{"compound": "BeSe", "space_group": "#136", "system": "p-type carriers", "method": "HSE06 + SOC", "largest ratio of power factor to scattering time at 300 K with a thermopower of at least 100 μV/K in magnitude [×10¹⁰ W/(m K² s)]": 5.8, "largest ratio of power factor to scattering time at 600 K with a thermopower of at least 100 μV/K in magnitude [×10¹⁰ W/(m K² s)]": 19}
{"compound": "C3N6Sm2", "space_group": "#12", "system": "negative charge carriers (e⁻)", "method": "r²SCAN + SOC", "(S²σ/τ)_max at T = 300 K [×10¹⁰ W/(m K² s)]": 15, "(S²σ/τ)_max at T = 600 K [×10¹⁰ W/(m K² s)]": 28, "(S²σ/τ)_max at T = 900 K [×10¹⁰ W/(m K² s)]": 40}